Computed values

HLiO (No. 129) by HSE -> computed E_g 6.15 eV
Al9BaFe2 (No. 191) by r²SCAN -> Fermi-level DOS projected onto Ba 5d orbitals (per eV per Ba atom) 0.20, Fermi-level DOS projected onto Fe 3d orbitals (per eV per Fe atom) 1.06, Fermi-level DOS projected onto Al 3p orbitals (per eV per Al atom) 0.30